Simulation summary

Calculations on tetragonal YZr₂Cu (P4mm) with MACE-MPA-0 (machine-learned potential) yield a formation energy of -0.07 eV atom⁻¹.

Calculations on CsRbGeF4Br2 (I-4m2) with TM yield a formation energy of -2.32 eV atom⁻¹.

With r²SCAN, we obtain for rhombohedral Mn₂RhN (R3m) a formation energy of -0.45 eV atom⁻¹.

With PBEsol, we obtain for tetragonal SrCaTe₄ (P4/nbm) a formation energy of -1.10 eV atom⁻¹.

With PBEsol, we obtain for tetragonal LaAu₂Ge₂ (I4/mmm) a formation energy of -0.65 eV atom⁻¹.

With MACE-MPA-0 (machine-learned potential), we obtain for orthorhombic Ga₅N₂P₂As (Imm2) a formation energy of -0.28 eV atom⁻¹.

Calculations on DyBi2O4Br (P4/mmm) with r²SCAN yield a formation energy of -2.19 eV atom⁻¹.

Calculations on SnTe2 (P-3m1) with HSE06+D3 yield a formation energy of -0.16 eV atom⁻¹.

Calculations on LaCoSi (P4/nmm) with r²SCAN+rVV10 yield a formation energy of -0.65 eV atom⁻¹.

Calculations on tetragonal NbRh₆Sn (P4/mmm) with r²SCAN yield a formation energy of -0.45 eV atom⁻¹.

Calculations on orthorhombic SrPd₂P₄ (Fddd) with r²SCAN yield a formation energy of -0.71 eV atom⁻¹.

With r²SCAN, we obtain for xenotime YPO₄ a formation energy of -3.28 eV atom⁻¹.

Calculations on tetragonal Ba₂Cu₂PSbF₂ (P4mm) with SevenNet-l3i5 (machine-learned potential) yield a formation energy of -1.74 eV atom⁻¹.

With PET-OMat-S (machine-learned potential), we obtain for trigonal NiRh₂Ti₃ (P-3m1) a formation energy of -0.60 eV atom⁻¹.

Calculations on tetragonal HgF (I4/mmm) with LDA yield a formation energy of -1.30 eV atom⁻¹. Experimentally, it has a formation enthalpy of -242.7 kJ/mol, or -1.258 eV/atom (tetragonal, 298 K).

Calculations on triclinic BiGa₃₁O₄₈ (P1) with r²SCANh yield a formation energy of -1.98 eV atom⁻¹.